## Li2GeSe3 (Cm)
DFT-HSE06 results
calculated VBM–CBM gap: 0.74 eV

## Cu1 Fe1 Ga2 Hf2 Ir2 (No. 115)
DFT-r2SCAN results
N(EF) including spin-orbit coupling: 0.49 per eV per atom

## Ba4 Ca1 Sr1 (No. 10)
DFT-r2SCAN results
plasma energy: 1.51 eV
root mean square (RMS) electron velocity on the Fermi surface: 2.29 ×10⁵ m/s
minimum unscreened plasma frequency: 1.29 eV
maximum plasma frequency: 1.79 eV

## Co1 Ge1 Rh4 Zn2 (No. 123)
DFT-r2SCAN results
volume-specific absorption cross-section σ_abs/V of a small sphere in H₂O (400–700 nm): 13 μm²/μm³
volume-specific absorption cross-section σ_abs/V of a small sphere in H₂O (700–1350 nm): 4.3 μm²/μm³

## Al1 Te4 V2 (No. 227)
DFT-HSE06 results
calculated VBM–CBM gap: 0.00 eV

## WSb2O6 (P21), at 300 K
DFT-r2SCAN results
phonon thermal conductivity in the a direction inside one 100 nm grain: 2.3 W m-1 K-1
κL along b in a single 100 nm grain: 1.7 W m-1 K-1
grain-interior phonon thermal conductivity parallel to c at 100 nm grain size: 1.8 W m-1 K-1

## Ag2 In3 (No. 127)
DFT-HSE06 results
calculated VBM–CBM gap: 0.00 eV

## NbV6Sn6 (P6/mmm)
DFT-r2SCAN results
remark: metallic, and in good metals electrons carry most of the heat
B/G: 1.32
longitudinal sound velocity: 5.37 km/s
S-wave velocity VS: 3.29 km/s
vm: 3.63 km/s
Debye temperature θD: 412 K
minimum lattice contribution to the thermal conductivity: 0.96 W m-1 K-1

## Fe1 Ir2 (No. 141)
DFT-r2SCAN results
magnetic moment: 0.00 μB/atom

## Co1 Pr2 Si1 (No. 160)
r2SCAN+rVV10 results
energy barrier for interlayer sliding: 1.97 meV/Å^2
interlayer sliding barrier (at the harder gap if there are two): 1.97 meV/Å^2

## melt-quenched amorphous Si–Ge–O (24.3 at.% Si, 9 at.% Ge and 66.7 at.% O)
r2SCAN+rVV10 results
remark: a learned potential made the glass; the cells have voids
dens.: 2.61 g/cm3

## Ca5 Sn2 Te8 (No. 71), V(Ca)×, Ca-rich limit
DFT-r2SCAN results
formation enthalpy: 4.42 eV

## Ir1 O6 Ra2 Sr1 (No. 225)
DFT-r2SCAN results
unsigned on-site spin magnetic moment (Ir, w/ SOC): 1.10 μ_B
unsigned on-site spin magnetic moment (O, w/ SOC): 0.15 μ_B

## Ca1 Ir1 La1 Pd1 (No. 216)
DFT-r2SCAN results
volume-specific absorption cross-section σ_abs/V of a small sphere in H₂O (400–700 nm): 20 μm²/μm³
volume-specific absorption cross-section σ_abs/V of a small sphere in H₂O (700–1350 nm): 4.7 μm²/μm³

## Ti2WO6 (C2/m)
r2SCAN+U results
valence-band effective DOS at 300 K: 9.9e+18 cm^-3
spacing between the uppermost valence band and the next one of like spin: 0.80 eV
absolute VBM↑–VBM↓ separation: 2.22 eV

## Bi4 F2 O1 Sr8 (No. 139)
r2SCAN shifted to the HSE06 gap + SOC results
no(589 nm): 3.31
refractive index n in the crystallographic c direction at λ = 589 nm: 3.36

## FeGaF6 (R-3), at 300 K
r2SCAN+U results
phononic part of the thermal conductivity for heat flow along the crystallographic a axis: 7.4 W m-1 K-1
lattice contribution to the b-axis thermal conductivity: 7.4 W m-1 K-1
κph ∥ c: 11 W m-1 K-1

## Al2 As3 In4 Sb3 (No. 156)
DFT-r2SCAN results
lowest ω_opt(Γ) (< 0 if imaginary): 25.79 1/cm
average κL at 300 K: 9.757 W m-1 K-1
κL perpendicular to c at 300 K: 11.48 W m-1 K-1
Tr(κL)/3 at 300 K with zero isotopic mass variance: 9.787 W m-1 K-1

## NaAg2AsS4 (I-42m)
DFT-r2SCAN results
B/G: 4.21
longitudinal sound velocity: 3.79 km/s
S-wave velocity VS: 1.61 km/s
vm: 1.82 km/s
Debye temperature θD: 189 K
minimum lattice contribution to the thermal conductivity: 0.47 W m-1 K-1

## Pm-3n Nb3Pt(100) on C2221 Y3TaO7(010)
r2SCAN+rVV10 with HSE06 band edges results
remark: this method failed a lab check: a barrier's change between two metals on one substrate
n-SBH: 1.21 eV
p-SBH: 3.85 eV

## Rb2NaInH6 (Fm-3m)
DFT-r2SCAN results
electron DOS effective mass: 0.36 m_e
electron effective density of states (Nc) at 300 K: 5.4e+18 cm^-3
energy separation between the two lowest conduction bands: 3.93 eV
mh: 0.89 m_e
valence band DOS mass: 2.0 m_e
valence-band effective DOS at 300 K: 6.9e+19 cm^-3

## (010) Ba2 O9 Sr1 Ti3 surface (No. 35), terminated by half a layer of O over BaTiO, 2 O and SrTiO
DFT-r2SCAN results
outward relaxation of surface O atoms relative to the slab center: -0.28 Å

## N4 Y1 Zr3 (No. 65)
DFT-r2SCAN results
volume: 12.6 A^3/atom

## largely disordered Sc3W on top of a-Al2O3, with 4.5 O/nm² at the interface
DFT-r2SCAN results
remark: a learned potential made the glass; this method failed its lab check
effective work function (EWF): 3.192 eV